Boltzmann equation in PET-MAD, on a structure that the potential relaxed and DFT didn't run on ClFN2Th2 (R3m, No. 160), temperature: 300 finished: direction-averaged lattice thermal conductivity at room temperature from the phonon BTE with a machine-learning interatomic potential = 6.18 W/(m K), Tr(κL)/3 of the isotope-pure crystal at room temperature from the phonon Boltzmann equation with an ML interatomic potential = 6.19 W/(m K), mean relative phonon linewidth at room temperature (BTE, machine-learning potential) = 1.6 %, κC/(κP + κC) at room temperature (phonon BTE, ML potential) = 1 %, τ_4ph⁻¹/τ_tot⁻¹ for heat-carrying phonons at room temperature (machine-learned potential, Boltzmann equation) = 4 %, phonon mean-free-path at a normalised accumulated thermal conductivity of 0.5 at room temperature (Peierls–Boltzmann equation, ML interatomic potential) = 27.2 nm
Boltzmann equation in PET-OMat, on a structure that the potential relaxed and DFT didn't run on La2Lu2OsBr4 (C2/c), temperature: 300 finished: direction-averaged lattice thermal conductivity at room temperature from the phonon BTE with a machine-learning interatomic potential = 0.46 W/(m K), largest principal value of the lattice thermal conductivity tensor at room temperature (machine learning interatomic potential, phonon BTE) = 0.82 W/(m K), lattice thermal conductivity along the least conductive direction at room temperature (BTE, machine-learned potential) = 0.28 W/(m K), κL anisotropy (max/min) at room temperature from the phonon BTE with an ML potential = 2.94, Tr(κL)/3 of the isotope-pure crystal at room temperature from the phonon Boltzmann equation with an ML interatomic potential = 0.46 W/(m K), mean relative phonon linewidth at room temperature (BTE, machine-learning potential) = 5.2 %
Boltzmann equation in PET-OMAD (on a structure that the potential relaxed and DFT didn't) run on GaAlBiSb (R3m), temperature: 300, grain: 50 finished: direction-averaged lattice thermal conductivity at room temperature from the phonon BTE with a machine-learning interatomic potential = 11.70 W/(m K), largest principal value of the lattice thermal conductivity tensor at room temperature (machine learning interatomic potential, phonon BTE) = 12.60 W/(m K), lattice thermal conductivity along the least conductive direction at room temperature (BTE, machine-learned potential) = 9.90 W/(m K), κL anisotropy (max/min) at room temperature from the phonon BTE with an ML potential = 1.28, Tr(κL)/3 of the isotope-pure crystal at room temperature from the phonon Boltzmann equation with an ML interatomic potential = 11.80 W/(m K), mean relative phonon linewidth at room temperature (BTE, machine-learning potential) = 0.7 %
Boltzmann equation in PET-MAD, on a structure that the potential relaxed and DFT didn't run on BrLaS (P21/c, No. 14), temperature: 300 finished: direction-averaged lattice thermal conductivity at room temperature from the phonon BTE with a machine-learning interatomic potential = 1.52 W/(m K), largest principal value of the lattice thermal conductivity tensor at room temperature (machine learning interatomic potential, phonon BTE) = 1.75 W/(m K), lattice thermal conductivity along the least conductive direction at room temperature (BTE, machine-learned potential) = 1.19 W/(m K), κL anisotropy (max/min) at room temperature from the phonon BTE with an ML potential = 1.47, Tr(κL)/3 of the isotope-pure crystal at room temperature from the phonon Boltzmann equation with an ML interatomic potential = 1.53 W/(m K), mean relative phonon linewidth at room temperature (BTE, machine-learning potential) = 2.6 %